Calculated properties

crystal & symmetry & method & result \\
\hline
MgBeHg4S6 & Cm & TPSS & unit cell volume 567.6 Å³; number of atoms in the cell 24 \\
Ca2PdGa7 & P-4m2 & DFT (r2SCAN) & unit cell volume (Z = 1) 193.0 Å³ \\
Sn5Pb4Si & R3m & hybrid DFT (HSE06) & unit cell volume (hexagonal axes) 1078 Å³; number of formula units Z 3; volume per atom 35.95 Å³ \\
Y2Fe2RhIr2B4 & Fmmm & DFT (r2SCAN) & unit cell volume (Z = 4) 590.0 Å³ \\
B20 cobalt monosilicide & - & DFT-PBEsol & unit cell volume (Z = 4) 84.32 Å³ \\
CsNa2Ag3P2 & C2/m & hybrid DFT (HSE06) & unit cell volume 402.8 Å³; number of atoms in the cell 16 \\
Ba2MoN3 & P-1 & DFT (r2SCAN) & unit cell volume 235.0 Å³; number of atoms in the cell 12 \\
CoPt3Al4 & R3 & EAM (force field) & unit cell volume (hexagonal axes) 355.3 Å³; number of formula units Z 3; volume per atom 14.80 Å³ \\
Zr6CBi & R-3 & AM05 & unit cell volume (hexagonal axes) 496.6 Å³; number of atoms in the cell 24 \\
RbCuCl4 & P21/c & r²SCAN+rVV10 & unit cell volume (12 atoms) 319.7 Å³; volume per atom 26.64 Å³ \\
Ta5Pd & P-1 & hybrid DFT (HSE06) & unit cell volume (Z = 1) 105.0 Å³; volume per atom 17.50 Å³ \\
CsRb2InSb2 & Ibam & r²SCAN+rVV10 & unit cell volume (24 atoms) 1064 Å³ \\